First-principles data

TiHg2Cu3 (P-3m1) was studied in r2SCAN, where its unit cell volume equals 91.69 Å³ and its number of formula units Z equals 1. tetragonal lanthanum carbide (I4/mmm) was studied in BLYP, where its unit cell volume equals 107.8 Å³ and its number of atoms in the cell equals 6. YNiB2 (Amm2) was studied in r2SCAN, where its volume of the unit cell equals 109.0 Å³ and its number of formula units Z equals 2. MnTe2 (C2/m) was studied in rev-vdW-DF2, where its conventional cell volume equals 150.4 Å³ and its number of atoms in the cell equals 6. TiW2Au (P4_2/mmc) was studied in r2SCAN, where its conventional cell volume equals 128.8 Å³, its number of formula units Z equals 2 and its volume per atom equals 16.10 Å³. Within MACE-MPA-0 (machine-learned potential), Cs2AuYI6 (P4/mmm) is found to have a unit-cell volume of 474.5 Å³, a number of atoms in the cell of 10 and a volume per atom of 47.45 Å³. Within HSE06, CsCaBiBr6 (P-31m) is found to have a volume of the unit cell (Z = 2) of 770.6 Å³. Ga3AlPAs3 (Pm) was studied in PET-OMAD-S (machine-learned potential), where its cell volume V equals 176.7 Å³ and its number of formula units Z equals 1. Within r2SCAN+rVV10, Rb7BiO2 (Cmmm) is found to have a cell volume V of 713.8 Å³, a number of formula units Z of 2 and a volume per atom of 35.69 Å³. Within r2SCAN, LaRh (P6_3/mmc) is found to have a cell volume V (4 atoms) of 99.48 Å³. RbSe3 (P-1) was studied in PET-OMat-S (machine-learned potential), where its conventional cell volume (Z = 4) equals 569.2 Å³ and its volume per atom equals 35.58 Å³. Within r2SCAN, Lu6YOs3 (P6_3mc) is found to have a unit cell volume (Z = 2) of 475.0 Å³. Within PBEsol, Bi (elemental bismuth) (I4_1/amd) is found to have a unit cell volume (4 atoms) of 128.6 Å³ and a volume per atom of 32.14 Å³. ordered Sc0.25In0.75N (P-43m) was studied in SCAN+rVV10, where its conventional cell volume equals 121.5 Å³ and its number of atoms in the cell equals 8. Within r2SCAN+D3(BJ), ordered Sb2S0.5Se1.5Te (R3m) is found to have a volume of the conventional unit cell (hexagonal axes) of 847.3 Å³ and a number of atoms in the cell of 30. C23H25NO4 (P-1) was studied in HSE06+D3(BJ) (remark: doubtful: the cell isn't fully relaxed), where its cell volume V equals 994.4 Å³ and its number of formula units Z equals 2. Mg3Ag4In2 (P-3m1) was studied in r2SCAN, where its conventional cell volume (Z = 1) equals 170.5 Å³. Hf2AlB6 (P6/mmm) was studied in r2SCAN, where its unit cell volume equals 85.05 Å³ and its number of formula units Z equals 1. Within r2SCAN, BaZnSiO4 (P63) is found to have a volume of the conventional unit cell of 625.4 Å³ and a number of atoms in the cell of 42. Within PBEsol, Hf3Ta (Pmm2) is found to have a conventional cell volume of 81.98 Å³ and a number of formula units Z of 1. Within r2SCAN, ScPtAg (I4mm) is found to have a volume of the unit cell (Z = 2) of 106.4 Å³ and a volume per atom of 17.73 Å³. Within PBE, Ba2BiPbS6 (C2/m) is found to have a unit cell volume of 572.8 Å³ and a number of atoms in the cell of 20. Mg4Zn2S4TeSe (Cm) was studied in HSE12, where its cell volume equals 570.0 Å³, its number of atoms in the cell equals 24 and its volume per atom equals 23.75 Å³. Within r2SCAN+rVV10, Cu2TiTe3 (C2/m) is found to have a volume of the conventional unit cell (Z = 4) of 555.6 Å³. Au2TiSi (Pmmm) was studied in r2SCAN, where its unit cell volume equals 261.6 Å³ and its number of formula units Z equals 4. Within HSE06, PbHgF3 (I4/mmm) is found to have a volume of the conventional unit cell (Z = 4) of 355.8 Å³. Ti2W2AlC3 (P3m1) was studied in PET-OMAD-S (machine-learned potential), where its volume of the unit cell equals 187.5 Å³, its number of formula units Z equals 2 and its volume per atom equals 11.72 Å³. Within PBE, MgNiSi2 (Cmcm) is found to have a unit cell volume (Z = 4) of 228.2 Å³ and a volume per atom of 14.26 Å³. hcp zinc metal (P6_3/mmc) was studied in PET-MAD-S 1.6 (machine-learned potential) (remark: doubtful: it relaxed to a cell whose proportions differ from the given one's by over 8%), where its unit cell volume (2 atoms) equals 30.21 Å³ and its volume per atom equals 15.10 Å³. hexagonal close-packed technetium was studied in PBE, where its volume of the unit cell (2 atoms) equals 28.81 Å³ and its volume per atom equals 14.41 Å³. Within rev-vdW-DF2, Pt2SSe2Te (P3m1) is found to have a cell volume V of 136.6 Å³, a number of formula units Z of 1 and a volume per atom of 22.76 Å³. Within r2SCAN, Ti3TaNi12 (P4/mmm) is found to have a unit-cell volume of 185.4 Å³ and a number of atoms in the cell of 16.